DFT results

BaPdNiAl (R3m) by r2SCAN → basal-plane ρe-ph at 300 K 17.23 μΩ cm, phonon resistivity ρph parallel to c at T = 300 K 100.7 μΩ cm, λ 0.411, electronic mean free path ℓ at 300 K 6.330 nm
CsNa2SbSe4 (I-42m) by PET-OMat-S (machine-learned potential) → polycrystalline shear modulus in the Voigt-Reuss-Hill approximation 5.77 GPa, VRH Young's modulus 15.43 GPa, C11 32.44 GPa, C12 15.60 GPa, C13 9.97 GPa, C33 16.75 GPa